First-principles data

- perovskite EuPdH3, (100)-oriented surface, terminated by PdH2 over EuH and, on the other side, terminated by EuH over PdH2: r²SCAN average surface energy 1.10 J/m^2, half the trace of the mean surface stress tensor (tensile positive) 1.3 N/m
- RhSbO4 (space group I4_1md, #109), (101)-oriented surface, terminated by Sb over O and, on the other side, terminated by O over RhO2: r²SCAN average surface energy 1.89 J/m^2, half the trace of the mean surface stress tensor (tensile positive) 0.5 N/m
- CrWN2 (space group Amm2, #38), (100)-oriented surface, terminated by a half-occupied layer of N over W and, on the other side, terminated by a half-occupied layer of N over Cr: r²SCAN average surface energy 2.74 J/m^2, half the trace of the mean surface stress tensor (tensile positive) 3.4 N/m
- orthorhombic Ba2TmCu3O7, (011)-oriented surface, terminated by a half-occupied layer of Ba over Cu and, on the other side, terminated by a half-occupied layer of Ba over O: r²SCAN average surface energy 1.14 J/m^2, half the trace of the mean surface stress tensor (tensile positive) 1.8 N/m
- HfZr3N4 (space group R-3m), (10-11) surface, ending in N over Zr and Hf and, on the other side, ending in N over Zr, N and Zr: r²SCAN average surface energy 2.58 J/m^2, half the trace of the mean surface stress tensor (tensile positive) 0.0 N/m
- CeGa6 (space group P4/nbm), (100) surface, ending in 2 Ga over 2 Ga and, on the other side, ending in CeGa2 over 2 Ga: r²SCAN average surface energy 0.77 J/m^2, half the trace of the mean surface stress tensor (tensile positive) -0.3 N/m
- Al5C3N (space group P6_3/mmc, #194), (0001)-oriented surface, terminated by Al over C and, on the other side, terminated by AlN over Al: r²SCAN average surface energy 1.00 J/m^2, energy of occupied surface states above the valence band maximum 0.19 eV, half the trace of the mean surface stress tensor (tensile positive) 3.6 N/m
- LaMo6Se4S4 (space group P1, #1), (001)-oriented surface, terminated by La over Se and MoS and, on the other side, terminated by Se over MoSeS: r²SCAN average surface energy 0.74 J/m^2, half the trace of the mean surface stress tensor (tensile positive) -0.4 N/m
- Zr2TiTe6 (space group C2/m, #12), (40-1)-oriented surface, terminated by Te over Te, Ti, Te and Zr and, on the other side, terminated by Te over Te, Zr, Te and Zr: r2SCAN+rVV10 average surface energy 0.37 J/m^2, half the trace of the mean surface stress tensor (tensile positive) 0.1 N/m
- CsMgCl3·6H2O (space group C2/c, #15), (001)-oriented surface, terminated by a half-occupied layer of CsCl2 over H, pattern: 1 of 2 that end so: r²SCAN average surface energy 0.21 J/m^2, energy of occupied surface states above the valence band maximum 0.78 eV, half the trace of the mean surface stress tensor (tensile positive) 0.3 N/m
- SrIrIn4 (space group Pmma, #51), (100)-oriented surface, terminated by In over In and SrIrIn and, on the other side, terminated by In over SrIrIn: r²SCAN average surface energy 1.02 J/m^2, half the trace of the mean surface stress tensor (tensile positive) -0.1 N/m
- FePdTeO6 (space group P4_2nm, #102), (101)-oriented surface, terminated by O over Pd and, on the other side, terminated by FeO over O: r²SCAN average surface energy 1.13 J/m^2, half the trace of the mean surface stress tensor (tensile positive) -0.6 N/m
- Sr2ZnF6 (space group Cmce, #64), (112)-oriented surface, terminated by SrF (out of SrF2) over F, ZnF2, F, SrF2 and F and, on the other side, terminated by F (out of SrF2) over F and Sr: r²SCAN average surface energy 0.63 J/m^2, empty surface state depth below EC 0.24 eV, half the trace of the mean surface stress tensor (tensile positive) 0.5 N/m
- InAl3Sb4 (space group P-43m, #215), (110)-oriented surface, terminated by Al2Sb2 over InAlSb2 and, on the other side, terminated by InAlSb2 over Al2Sb2: r2SCAN+rVV10 average surface energy 0.70 J/m^2, empty surface state depth below EC 0.27 eV, half the trace of the mean surface stress tensor (tensile positive) 0.5 N/m
- Cd4TeSe2S (space group I-42m), (110) surface, ending in Cd over 2 Se and, on the other side, ending in Cd2TeS over Cd: r2SCAN+rVV10 average surface energy 0.46 J/m^2, half the trace of the mean surface stress tensor (tensile positive) 0.2 N/m
- La3Pt2Si2N3 (space group I4/mmm, #139), (101)-oriented surface, terminated by a half-occupied layer of La over N and La and, on the other side, terminated by a half-occupied layer of La over Pt: r²SCAN average surface energy 1.31 J/m^2, half the trace of the mean surface stress tensor (tensile positive) 0.1 N/m